DFT results

formula	symmetry	method	result
Ti2W3Si4	C2/m	MACE-MPA-0 (machine-learned potential)	unit cell volume 260.7 Å³; number of atoms in the cell 18
Cu2Ni2O5	P2/c	r2SCAN+U	unit cell volume 356.4 Å³; number of formula units Z 4; volume per atom 9.900 Å³
ScLaSi2O7	C2	GGA-PBEsol	unit cell volume 279.3 Å³; number of atoms in the cell 22
SnSi5	C2/m	LDA	unit cell volume (Z = 4) 522.0 Å³
Sc3MgN	Cm	r²SCAN	unit cell volume (Z = 4) 382.6 Å³
GdCs9Te6	Cm	GGA-PBE	unit cell volume (Z = 2) 2015 Å³; volume per atom 62.97 Å³
Re8Ge	I4/mmm	r²SCAN	unit cell volume 267.0 Å³; number of atoms in the cell 18
PtIr3La8Te4	R-3m	r2SCAN+rVV10	unit cell volume (hexagonal axes, 48 atoms) 1446 Å³
GaFe2C	P63/mmc	r²SCAN	unit cell volume (Z = 2) 84.40 Å³; volume per atom 10.55 Å³
InAg3O2	Cmme	MACE-MPA-0 (machine-learned potential)	unit cell volume (24 atoms) 465.1 Å³; volume per atom 19.38 Å³
TaSn2	P6422	GGA-PBEsol	unit cell volume (9 atoms) 181.3 Å³; volume per atom 20.15 Å³
FeMn3Nd2Si4	P-4m2	r²SCAN	unit cell volume 171.6 Å³; number of atoms in the cell 10
Pt2CoSi6	P-3m1	r²SCAN	unit cell volume 132.5 Å³; number of formula units Z 1
platinum	-	LAK	unit cell volume (4 atoms) 64.16 Å³
Pd2KAs2	C2/m	r2SCAN+rVV10	unit cell volume (10 atoms) 229.4 Å³
Co2Zr2HfSc2	P1	r²SCAN	unit cell volume 271.6 Å³; number of formula units Z 2; volume per atom 19.40 Å³